formula	symmetry	method	result
GeSiTcY	Cmcm	PET-OMAD, quasi-harmonic to first order (on a structure that the potential relaxed and DFT didn't)	orientationally averaged coefficient of linear thermal expansion α at room temperature from a machine-learned interatomic potential 9.8 10⁻⁶/K; MLIP-predicted mode-averaged Gruneisen parameter at room temperature 1.54; αa(300 K) from a machine-learned interatomic potential 20.7 10⁻⁶/K; b-axis CTE at room temperature (ML potential) 2.0 10⁻⁶/K; αc (300 K, MLIP) 6.7 10⁻⁶/K
Ga3HZr5	P6_3/mcm	a learned potential, quasi-harmonic to first order, on a structure that the potential relaxed and DFT didn't	orientationally averaged coefficient of linear thermal expansion α at room temperature from a machine-learned interatomic potential 10.7 10⁻⁶/K; mean linear thermal expansion coefficient from 300 to 1000 K predicted by a machine-learning potential 11.8 10⁻⁶/K; MLIP-predicted mode-averaged Gruneisen parameter at room temperature 1.75; MLIP-predicted isochoric thermal pressure coefficient at room temperature 3.69 MPa/K; αa(300 K) from a machine-learned interatomic potential 8.8 10⁻⁶/K; b-axis CTE at room temperature (ML potential) 8.8 10⁻⁶/K
Cu2S	P43212	a learned potential, quasi-harmonic to first order, on a structure that the potential relaxed and DFT didn't	orientationally averaged coefficient of linear thermal expansion α at room temperature from a machine-learned interatomic potential 20.2 10⁻⁶/K; MLIP-predicted mode-averaged Gruneisen parameter at room temperature 2.18; MLIP-predicted isochoric thermal pressure coefficient at room temperature 5.68 MPa/K; αa(300 K) from a machine-learned interatomic potential -8.6 10⁻⁶/K; b-axis CTE at room temperature (ML potential) -8.6 10⁻⁶/K; αc (300 K, MLIP) 77.9 10⁻⁶/K
Ge3HoPd4	P4/mmm	a learned potential, quasi-harmonic to first order, on a structure that the potential relaxed and DFT didn't	orientationally averaged coefficient of linear thermal expansion α at room temperature from a machine-learned interatomic potential 12.5 10⁻⁶/K; MLIP-predicted mode-averaged Gruneisen parameter at room temperature 2.19; MLIP-predicted isochoric thermal pressure coefficient at room temperature 5.07 MPa/K; αa(300 K) from a machine-learned interatomic potential 21.9 10⁻⁶/K; b-axis CTE at room temperature (ML potential) 21.9 10⁻⁶/K; αc (300 K, MLIP) -6.1 10⁻⁶/K
Hf2Ir3NZr3	P6_3/mcm	a learned potential, quasi-harmonic to first order, on a structure that the potential relaxed and DFT didn't	orientationally averaged coefficient of linear thermal expansion α at room temperature from a machine-learned interatomic potential 7.8 10⁻⁶/K; mean linear thermal expansion coefficient from 300 to 1000 K predicted by a machine-learning potential 8.2 10⁻⁶/K; MLIP-predicted mode-averaged Gruneisen parameter at room temperature 2.05; MLIP-predicted isochoric thermal pressure coefficient at room temperature 4.67 MPa/K; αa(300 K) from a machine-learned interatomic potential 6.3 10⁻⁶/K; b-axis CTE at room temperature (ML potential) 6.3 10⁻⁶/K
FeLiNi2O4	I4/mmm	a learned potential, quasi-harmonic to first order, on a structure that the potential relaxed and DFT didn't	orientationally averaged coefficient of linear thermal expansion α at room temperature from a machine-learned interatomic potential 10.8 10⁻⁶/K; mean linear thermal expansion coefficient from 300 to 1000 K predicted by a machine-learning potential 12.7 10⁻⁶/K; MLIP-predicted mode-averaged Gruneisen parameter at room temperature 1.60; MLIP-predicted isochoric thermal pressure coefficient at room temperature 5.85 MPa/K; αa(300 K) from a machine-learned interatomic potential 10.0 10⁻⁶/K; b-axis CTE at room temperature (ML potential) 10.0 10⁻⁶/K
Li4Ni3Zn3	R3m	PET-OMat, quasi-harmonic to first order (on a structure that the potential relaxed and DFT didn't)	orientationally averaged coefficient of linear thermal expansion α at room temperature from a machine-learned interatomic potential 22.8 10⁻⁶/K; MLIP-predicted mode-averaged Gruneisen parameter at room temperature 1.64; αa(300 K) from a machine-learned interatomic potential 22.2 10⁻⁶/K; b-axis CTE at room temperature (ML potential) 22.2 10⁻⁶/K; αc (300 K, MLIP) 24.1 10⁻⁶/K
SnZr7	P-6m2	a learned potential, quasi-harmonic to first order, on a structure that the potential relaxed and DFT didn't	orientationally averaged coefficient of linear thermal expansion α at room temperature from a machine-learned interatomic potential 7.3 10⁻⁶/K; mean linear thermal expansion coefficient from 300 to 1000 K predicted by a machine-learning potential 7.5 10⁻⁶/K; MLIP-predicted mode-averaged Gruneisen parameter at room temperature 1.26; MLIP-predicted isochoric thermal pressure coefficient at room temperature 2.24 MPa/K; αa(300 K) from a machine-learned interatomic potential 7.0 10⁻⁶/K; b-axis CTE at room temperature (ML potential) 7.0 10⁻⁶/K
GeHoPd2	Pnma	a learned potential, quasi-harmonic to first order, on a structure that the potential relaxed and DFT didn't	orientationally averaged coefficient of linear thermal expansion α at room temperature from a machine-learned interatomic potential 12.1 10⁻⁶/K; MLIP-predicted mode-averaged Gruneisen parameter at room temperature 2.12; MLIP-predicted isochoric thermal pressure coefficient at room temperature 4.74 MPa/K; αa(300 K) from a machine-learned interatomic potential 19.8 10⁻⁶/K; b-axis CTE at room temperature (ML potential) 6.9 10⁻⁶/K; αc (300 K, MLIP) 9.5 10⁻⁶/K
InPd2Tb2	P4/mbm	a learned potential, quasi-harmonic to first order, on a structure that the potential relaxed and DFT didn't	orientationally averaged coefficient of linear thermal expansion α at room temperature from a machine-learned interatomic potential 12.0 10⁻⁶/K; mean linear thermal expansion coefficient from 300 to 1000 K predicted by a machine-learning potential 12.2 10⁻⁶/K; MLIP-predicted mode-averaged Gruneisen parameter at room temperature 1.85; MLIP-predicted isochoric thermal pressure coefficient at room temperature 3.46 MPa/K; αa(300 K) from a machine-learned interatomic potential 14.0 10⁻⁶/K; b-axis CTE at room temperature (ML potential) 14.0 10⁻⁶/K
CaCuZn	P-62m	PET-OMAD, quasi-harmonic to first order, on a structure that the potential relaxed and DFT didn't	orientationally averaged coefficient of linear thermal expansion α at room temperature from a machine-learned interatomic potential 16.9 10⁻⁶/K; αa(300 K) from a machine-learned interatomic potential 68.9 10⁻⁶/K; b-axis CTE at room temperature (ML potential) 68.9 10⁻⁶/K; αc (300 K, MLIP) -87.2 10⁻⁶/K
Ga2K4Sb3Zn3	P-6m2	PET-OMAD, quasi-harmonic to first order (on a structure that the potential relaxed and DFT didn't)	orientationally averaged coefficient of linear thermal expansion α at room temperature from a machine-learned interatomic potential 27.3 10⁻⁶/K; MLIP-predicted mode-averaged Gruneisen parameter at room temperature 1.36; αa(300 K) from a machine-learned interatomic potential 7.7 10⁻⁶/K; b-axis CTE at room temperature (ML potential) 7.7 10⁻⁶/K; αc (300 K, MLIP) 66.6 10⁻⁶/K
Ba5Rh6Sb6	Im-3m	a learned potential, quasi-harmonic to first order, on a structure that the potential relaxed and DFT didn't	orientationally averaged coefficient of linear thermal expansion α at room temperature from a machine-learned interatomic potential 11.3 10⁻⁶/K; mean linear thermal expansion coefficient from 300 to 1000 K predicted by a machine-learning potential 11.5 10⁻⁶/K; MLIP-predicted mode-averaged Gruneisen parameter at room temperature 1.62; MLIP-predicted isochoric thermal pressure coefficient at room temperature 2.60 MPa/K; αa(300 K) from a machine-learned interatomic potential 11.3 10⁻⁶/K; b-axis CTE at room temperature (ML potential) 11.3 10⁻⁶/K
Cr2O6U	P-31m	PET-OMat, quasi-harmonic to first order (on a structure that the potential relaxed and DFT didn't)	orientationally averaged coefficient of linear thermal expansion α at room temperature from a machine-learned interatomic potential 4.9 10⁻⁶/K; mean linear thermal expansion coefficient from 300 to 1000 K predicted by a machine-learning potential 6.4 10⁻⁶/K; αa(300 K) from a machine-learned interatomic potential 5.0 10⁻⁶/K; b-axis CTE at room temperature (ML potential) 5.0 10⁻⁶/K; αc (300 K, MLIP) 4.8 10⁻⁶/K
Tm2Cd6Zn	C2/m	a learned potential, quasi-harmonic to first order, on a structure that the potential relaxed and DFT didn't	orientationally averaged coefficient of linear thermal expansion α at room temperature from a machine-learned interatomic potential 20.0 10⁻⁶/K; MLIP-predicted mode-averaged Gruneisen parameter at room temperature 2.12; MLIP-predicted isochoric thermal pressure coefficient at room temperature 4.04 MPa/K
BSb3Zr5	P6_3/mcm	a learned potential, quasi-harmonic to first order, on a structure that the potential relaxed and DFT didn't	orientationally averaged coefficient of linear thermal expansion α at room temperature from a machine-learned interatomic potential 8.3 10⁻⁶/K; mean linear thermal expansion coefficient from 300 to 1000 K predicted by a machine-learning potential 8.7 10⁻⁶/K; MLIP-predicted mode-averaged Gruneisen parameter at room temperature 1.70; MLIP-predicted isochoric thermal pressure coefficient at room temperature 3.28 MPa/K; αa(300 K) from a machine-learned interatomic potential 7.0 10⁻⁶/K; b-axis CTE at room temperature (ML potential) 7.0 10⁻⁶/K
CoCuMn2O6	P1	PET-OMat, quasi-harmonic to first order (on a structure that the potential relaxed and DFT didn't)	orientationally averaged coefficient of linear thermal expansion α at room temperature from a machine-learned interatomic potential 8.4 10⁻⁶/K; mean linear thermal expansion coefficient from 300 to 1000 K predicted by a machine-learning potential 10.1 10⁻⁶/K; αa(300 K) from a machine-learned interatomic potential 11.9 10⁻⁶/K; b-axis CTE at room temperature (ML potential) 11.9 10⁻⁶/K; αc (300 K, MLIP) 1.3 10⁻⁶/K
La3Sb5Ti	P6_3/mcm	a learned potential, quasi-harmonic to first order, on a structure that the potential relaxed and DFT didn't	orientationally averaged coefficient of linear thermal expansion α at room temperature from a machine-learned interatomic potential 13.0 10⁻⁶/K; mean linear thermal expansion coefficient from 300 to 1000 K predicted by a machine-learning potential 13.3 10⁻⁶/K; MLIP-predicted mode-averaged Gruneisen parameter at room temperature 1.80; MLIP-predicted isochoric thermal pressure coefficient at room temperature 2.66 MPa/K; αa(300 K) from a machine-learned interatomic potential 11.9 10⁻⁶/K; b-axis CTE at room temperature (ML potential) 11.9 10⁻⁶/K
CNb2Si3Zr3	P6_3/mcm	a learned potential, quasi-harmonic to first order, on a structure that the potential relaxed and DFT didn't	orientationally averaged coefficient of linear thermal expansion α at room temperature from a machine-learned interatomic potential 6.3 10⁻⁶/K; mean linear thermal expansion coefficient from 300 to 1000 K predicted by a machine-learning potential 7.0 10⁻⁶/K; MLIP-predicted mode-averaged Gruneisen parameter at room temperature 1.52; MLIP-predicted isochoric thermal pressure coefficient at room temperature 3.41 MPa/K; αa(300 K) from a machine-learned interatomic potential 5.2 10⁻⁶/K; b-axis CTE at room temperature (ML potential) 5.2 10⁻⁶/K